Simulation summary

InGaPSb (space group Pm, no. 6); DFT (PBEsol); volume of the unit cell 322.2 Å³; number of formula units Z 3
K₂Pb₂O₃ (space group I2₁3, no. 199); HSE06 hybrid DFT; volume of the unit cell (Z = 4) 619.1 Å³
Sr4Pd3Bi8 (space group P-4m2); r2SCAN+rVV10; cell volume V 448.2 Å³; number of formula units Z 1; volume per atom 29.88 Å³
Ni₄Au₂Sn₇ (space group C2/m, no. 12); r2SCAN meta-GGA; volume of the unit cell (Z = 2) 501.5 Å³
Ta₃Pd (space group Pm3̄n, no. 223); DFT (PBEsol); unit cell volume (8 atoms) 135.5 Å³; volume per atom 16.93 Å³
Rb₃K₃Ag₂O₂ (space group P4mm, no. 99); DFT (PBE); unit cell volume 339.7 Å³; number of formula units Z 1
Sr2CaCr3Ni3P6 (space group F222); MACE-MPA-0 (machine-learned potential); volume of the conventional unit cell 1031 Å³; number of formula units Z 4; volume per atom 17.18 Å³
LaAl2Ge2 (space group P-3m1); DFT (PBEsol); volume of the conventional unit cell 110.1 Å³; number of formula units Z 1
Na₂LiRhCl₆ (space group R3, no. 146); r2SCAN meta-GGA; conventional cell volume (hexagonal axes, Z = 3) 709.0 Å³; volume per atom 23.63 Å³
TaRhCoAl (space group P4mm, no. 99); DFT (PBE); unit-cell volume 55.27 Å³; number of formula units Z 1
double perovskite strontium copper tellurate; r2SCAN meta-GGA; cell volume 251.2 Å³; number of formula units Z 2
ZnTiB₂O₆ (space group C2/c, no. 15); r2SCAN meta-GGA; volume of the unit cell 352.0 Å³; number of formula units Z 4
scheelite zirconium germanate; r2SCAN+rVV10; cell volume V (Z = 4) 249.8 Å³
Na2Mg2Si2O7 (space group P-31m); MACE-MPA-0 (machine-learned potential); cell volume 145.6 Å³; number of atoms in the cell 13
BaAg₂SiSe₄ (space group P3₁21, no. 152); r2SCAN+rVV10; volume of the conventional unit cell (Z = 3) 641.3 Å³
InGaS₂ (space group P6̄m2, no. 187); PBE+D3(BJ); cell volume (8 atoms) 190.6 Å³
spinel Sn₂SiN₄; DFT (PBEsol); unit cell volume 638.7 Å³; number of formula units Z 8
GeBi₂Te₄ (space group R3m, no. 160); r2SCAN+rVV10; volume of the unit cell (hexagonal axes, Z = 3) 685.1 Å³
TiWN (space group P4/nmm, no. 129); rVV10; unit cell volume (Z = 2) 74.03 Å³; volume per atom 12.34 Å³
BeZnSi₂P₄ (space group I4̄, no. 82); r2SCAN meta-GGA; volume of the unit cell (Z = 2) 284.6 Å³
MnFeB (space group P-1); r2SCAN meta-GGA; unit-cell volume 56.58 Å³; number of formula units Z 2; volume per atom 9.430 Å³
HfSnTe₄ (space group P3̄m1, no. 164); optB88-vdW; unit cell volume 199.7 Å³; number of formula units Z 1
B₃N₂P (space group Fmm2, no. 42); rev-vdW-DF2; cell volume (Z = 4) 274.7 Å³
Fe3Ni8 (space group C2/m); r2SCAN meta-GGA; unit cell volume 239.1 Å³; number of atoms in the cell 22